Within rev-vdW-DF2, TaSiCSn (space group No. 160) is found to have a volume of the conventional unit cell (hexagonal axes) of 195.2 Å³ and a number of formula units Z of 3.
NiAs-type magnesium selenide (space group No. 194) was studied in r2SCAN+rVV10, where its cell volume equals 84.92 Å³, its number of atoms in the cell equals 4 and its volume per atom equals 21.23 Å³.
MgAl10O16 (space group Cm) was studied in r2SCAN meta-GGA, where its unit cell volume equals 502.2 Å³, its number of formula units Z equals 2 and its volume per atom equals 9.300 Å³.
Zn2SnGeN4 (space group Pc) was studied in PET-OMat-S (machine-learned potential), where its unit cell volume (16 atoms) equals 205.4 Å³.